r2SCAN+rVV10 gives Ac2NI3 (C2/m) an I 5p PDOS per atom integrated over occupied states of 5.1 and a centroid of the occupied I 5p PDOS (E_VBM = 0) of -2.02 eV.
r2SCAN predicts that SrLaAu10 (Pmmm) has an unscreened intraband plasma energy of 5.14 eV, a smallest principal Drude plasma energy ħω_p of 3.74 eV, a −ε_1/ε_2 at 633 nm of 0.71, a solar absorptance of an opaque sample of 34 %, a luminous transmittance of a 10 nm thick film of 44 % and an energy width ΔE of the hyperbolic window of 0.00 eV.
r2SCAN+U, scaled to measurement gives Na6Ag4Mg5Si5O20 (Pc) a Mn²⁺ emission energy (r2SCAN+U) of 2.42 eV.
PBEsol predicts that BeHg4Se5 (I-4) (+1% biaxial strain in the (001) plane) has a frequency of the lowest Γ-point optical mode (negative values denote imaginary frequencies) of 26.15 cm^-1.
r2SCAN+U gives Rb3MoF7 (Cm) an energy above hull (E_hull) of 0.0 meV per atom and a mass density of 4.01 g/cm³.
r2SCAN predicts that BaPtTeO6 (P312) (at 300 K) has a 50% quantile of the κ_L-weighted phonon frequency distribution for a 100 nm grain size of 79 cm^-1 and a 90% quantile of the κ_L-weighted phonon frequency distribution for a 100 nm grain size of 212 cm^-1.
PBEsol gives Nb2Pd (Fmmm) (-0.5% biaxial strain in the (100) plane) a frequency of the lowest Γ-point optical mode (negative values denote imaginary frequencies) of 92.42 cm^-1.
r2SCAN predicts that CuO (P42/mmc) (+4.5% biaxial strain in the (100) plane, other dimensions held) has an average DOS within approximately ±0.2 eV of the Fermi level of 0.580 states/eV per atom, a ⟨v_F⟩ of 2.796 10⁵ m/s, an E(ε) − E(0) of 53.37 meV per atom and an average in-plane stress (σ_xx + σ_yy)/2 (tensile > 0) of 15.84 GPa.
r2SCAN+U+rVV10 shifted to the HSE06 gap predicts that SnVBr4 (P2/m) has a RI (long-wavelength limit) of 2.17, an electronic part of the relative permittivity (ε_el) of 4.72, a n at 589 nm of 2.28, a birefringence in the long-wavelength limit of 0.150, a Δn(589 nm) of 0.169 and a direct absorption onset at α = 1 μm⁻¹ of 3.05 eV.
LDA gives Ge (I4/mmm) an average DOS within approximately ±0.2 eV of the Fermi level of 0.452 states/eV per atom and a ⟨v_F⟩ of 16.12 10⁵ m/s.
r2SCAN predicts that Ti6MoPd (I4/mmm) has a T_N of 380 K, a MFA critical temperature T_c of 544 K, a width of the magnon spectrum of 130 meV and a spin-wave velocity v_sw (maximum) of 24 km s⁻¹.
r2SCAN predicts that PdAu6In2 (C2/m) has a Pd–In nearest-neighbor distance of 2.83 Å and a shortest Au–Au distance of 2.85 Å.
r2SCAN gives YGa2Sn2 (Cmcm) an orbital-resolved DOS at E_F for Y 4d (eV⁻¹ per Y atom) of 0.48, an orbital-resolved DOS at E_F for Ga 4s (eV⁻¹ per Ga atom) of 0.096, an orbital-resolved DOS at E_F for Ga 4p (eV⁻¹ per Ga atom) of 0.22, an orbital-resolved DOS at E_F for Sn 5s (eV⁻¹ per Sn atom) of 0.069 and an orbital-resolved DOS at E_F for Sn 5p (eV⁻¹ per Sn atom) of 0.31.
r2SCAN predicts that Mg5PtAg4 (P4/mmm) has a reflectance dip wavelength of 560 nm and a dip reflectivity R_dip of 70 %.
r2SCAN+U shifted to the HSE06 gap predicts that MgTi2O4 (I41/a) has a theoretical E_onset − E_g of 0.71 eV, a direct absorption onset at α = 10 μm⁻¹ of 2.65 eV, a coefficient of direct absorption for 589 nm light of 0.74 per μm and an ideal solar cell efficiency η (thickness L = 0.5 μm, direct absorption) of 14.6 %.
r2SCAN predicts that Zn3SnF8 (Cm) has a principal EFG component V_zz at the Sn site of -24.9 ×10²¹ V/m² and an asymmetry parameter η of the Sn EFG tensor of 0.07.
r2SCAN predicts that ordered Ba0.125Sr0.375Ca0.5 (Pmn21) has an asymmetry parameter η of the Ba EFG tensor of 0.99.
r2SCAN gives Zr2Se (P63/mmc) (+1.5% biaxial strain in the (11-20) plane) an average DOS within approximately ±0.2 eV of the Fermi level of 0.512 states/eV per atom, an E(ε) − E(0) of 6.490 meV per atom and an average in-plane stress (σ_xx + σ_yy)/2 (tensile > 0) of 3.043 GPa.
r2SCAN gives Ti3Co2In3 (P-62m) an abs. cross section per particle volume (small sphere in water, 400–700 nm) of 13 μm²/μm³ and an abs. cross section per particle volume (small sphere in water, 700–1350 nm) of 3.5 μm²/μm³.
r2SCAN gives Rh2S3 (R-3c) (at 300 K) a phonon frequency below which 50% of the heat is carried of 83 cm^-1 and a phonon frequency below which 90% of the heat is carried of 144 cm^-1.
r2SCAN gives HgCd2O2Cl2 (C2/m) a Cl 3p PDOS per atom integrated over occupied states of 5.7 and a centroid of the occupied Cl 3p PDOS (E_VBM = 0) of -2.12 eV.
HSEsol predicts that VGe2 (I4/mmm) has a theoretical electronic band gap of 0.0 eV.
r2SCAN+rVV10 shifted to the HSE06 gap predicts that ordered Bi2Se2.5S0.5 (C2/m) has a principal refractive index at 589 nm (axis inclined 31° to c) of 4.32, an index of refraction for b-polarized light (589 nm) of 4.60 and a real part of the refractive index at 589 nm with the electric field 16° off the a axis of 4.71.
r2SCAN gives V4Rh5Zn (P4/mmm) an E_form of -0.4 eV/atom.